First-principles data

Task: estimate the optB88-vdW result for Sc6CuP2 (P-62m) (remark: doubtful).
Answer: unit cell volume (9 atoms) 170.7 Å³ and volume per atom 18.96 Å³

Q: What does DFT (PBEsol) give for NaAlTe2 (P-3m1)?
A: The unit cell volume is 106.4 Å³, the number of atoms in the cell is 4 and the volume per atom is 26.61 Å³.